Calculated properties

r2SCAN meta-GGA run on Nb12Ge3As [Pmmm] finished: energy above hull = 56 meV/atom, cohesive energy = 6.09 eV/atom, states at Fermi level = 1.34 per eV per atom, unenhanced Sommerfeld coefficient = 50.7 mJ/(mol K²), density = 8.60 g/cm³
r2SCAN meta-GGA run on MgFeRhIr [F-43m] finished: energy above hull = 14 meV/atom, cohesive energy = 5.08 eV/atom, states at Fermi level = 0.36 per eV per atom, unenhanced Sommerfeld coefficient = 3.44 mJ/(mol K²), density = 11.21 g/cm³, formation energy with spin-orbit coupling = -0.333 eV/atom
PET-OMAD-S (machine-learned potential) run on ordered Sn0.5Ge0.5O2 [Cmmm] finished: lowest optical phonon at the zone centre (negative if imaginary) = 97.92 cm⁻¹, mean linear thermal expansion coefficient at 300 K = 4.551 10⁻⁶/K, mean Grüneisen parameter at 300 K = 0.979, heat capacity at constant pressure at 300 K = 55.17 J/(mol K), entropy at 298.15 K = 51.18 J/(mol K)
r2SCAN meta-GGA run on CaGa2As2 [R-3m] finished: entropy at 298.15 K = 169.00 J/(mol K)
r²SCAN+rVV10 run on glassy Te-Sb-Ge (18 at.% Sb and 17 at.% Ge, balance Te) (remark: a learned potential made the glass) finished: vibrational entropy at 300 K = 5.89 k_B per atom, zero-point energy = 18.2 meV/atom
r2SCAN meta-GGA run on Ba3CaCu [Pm-3m] finished: energy above hull = 107 meV/atom, cohesive energy = 2.35 eV/atom, states at Fermi level = 0.76 per eV per atom, unenhanced Sommerfeld coefficient = 8.95 mJ/(mol K²), density = 3.29 g/cm³
PBEsol+DMFT run on ZrV2B2 [I4/mmm] finished: electronic heat capacity coefficient γ = 7.050 mJ/(mol K²)
r2SCAN meta-GGA run on LaPd2ZnAl [I-4m2] finished: energy above hull = 48 meV/atom, cohesive energy = 4.20 eV/atom, states at Fermi level = 0.51 per eV per atom, unenhanced Sommerfeld coefficient = 6.00 mJ/(mol K²), density = 7.51 g/cm³
PBEsol+DMFT run on V2W3N5 [P-6m2] finished: electronic heat capacity coefficient γ = 12.57 mJ/(mol K²)
PBEsol+DMFT run on KRuO3 [P2_1/m] finished: electronic heat capacity coefficient γ = 15.420 mJ/(mol K²)
PBEsol+DMFT run on Cr3CN [Cmcm] finished: electronic heat capacity coefficient γ = 15.760 mJ/(mol K²)
r2SCAN meta-GGA run on MgNi3In2 [Cmmm] finished: energy above hull = 55 meV/atom, cohesive energy = 3.56 eV/atom, states at Fermi level = 0.51 per eV per atom, unenhanced Sommerfeld coefficient = 7.14 mJ/(mol K²), density = 8.12 g/cm³
r2SCAN meta-GGA run on L21 Fe2VSn finished: vibrational entropy (50 K) = 7.2 J/(mol K), vibrational entropy (100 K) = 32.0 J/(mol K), vibrational entropy (200 K) = 81.6 J/(mol K), vibrational entropy (298 K) = 117.2 J/(mol K), vibrational entropy (600 K) = 184.0 J/(mol K), vibrational entropy (1000 K) = 234.4 J/(mol K)
r²SCAN+U run on Ga2V3O8 [C2/c] finished: vibrational entropy (50 K) = 8 J/(mol K), vibrational entropy (100 K) = 40 J/(mol K), vibrational entropy (200 K) = 127 J/(mol K), vibrational entropy (298 K) = 211 J/(mol K), vibrational entropy (600 K) = 400 J/(mol K), vibrational entropy (1000 K) = 556 J/(mol K)
PBEsol+DMFT run on Y5Nb2O12 [C2/m] finished: electronic heat capacity coefficient γ = 4.22 mJ/(mol K²)
DFT (PBEsol) run on La2PbSnO6 [R-3] finished: lowest optical phonon at the zone centre (negative if imaginary) = 78.46 cm⁻¹, mean electronic relative permittivity = 5.204, mean linear thermal expansion coefficient at 300 K = 2.806 10⁻⁶/K, mean Grüneisen parameter at 300 K = 0.329, heat capacity at constant pressure at 300 K = 213.4 J/(mol K), entropy at 298.15 K = 273.4 J/(mol K)
PBEsol+DMFT run on W2TiTe6 [P-6m2] finished: electronic heat capacity coefficient γ = 5.481 mJ/(mol K²)
PBEsol+DMFT run on YNi4Cd [F-43m] finished: electronic heat capacity coefficient γ = 15.318 mJ/(mol K²)
r²SCAN+rVV10 run on CsKYb2P2 [P4mm] finished: vibrational entropy (50 K) = 55.8 J/(mol K), vibrational entropy (100 K) = 122.4 J/(mol K), vibrational entropy (200 K) = 211.8 J/(mol K), vibrational entropy (298 K) = 268.2 J/(mol K), vibrational entropy (600 K) = 370.8 J/(mol K), vibrational entropy (1000 K) = 447.0 J/(mol K)
r2SCAN meta-GGA run on V3CoRu2 [Cmmm] finished: energy above hull = 30 meV/atom, cohesive energy = 5.49 eV/atom, states at Fermi level = 0.72 per eV per atom, unenhanced Sommerfeld coefficient = 10.20 mJ/(mol K²), density = 8.82 g/cm³
r2SCAN meta-GGA run on Ti3Ir4Al [Pmma] finished: energy above hull = 69 meV/atom, cohesive energy = 6.72 eV/atom, states at Fermi level = 0.73 per eV per atom, unenhanced Sommerfeld coefficient = 13.84 mJ/(mol K²), density = 13.34 g/cm³, formation energy with spin-orbit coupling = -0.937 eV/atom
PBEsol+DMFT run on VTiS3Se [P3m1] finished: electronic heat capacity coefficient γ = 18.924 mJ/(mol K²)
r2SCAN meta-GGA run on Na2AgPbF6 [R3] finished: energy above hull = 65 meV/atom, cohesive energy = 3.61 eV/atom, states at Fermi level = 0.28 per eV per atom, unenhanced Sommerfeld coefficient = 6.5 mJ/(mol K²), density = 5.17 g/cm³, formation energy with spin-orbit coupling = -2.267 eV/atom
a learned potential, harmonic, on a structure that the potential relaxed and DFT didn't run on Gd3GaO6 [Cmc2_1] finished: ratio of the lowest phonon gap's upper edge to its lower (1 if there is no gap) by a learned potential = 1.01, zero-point energy by a learned potential = 59.2 meV per atom, vibrational entropy at 298 K by a learned potential = 217 J/(mol K)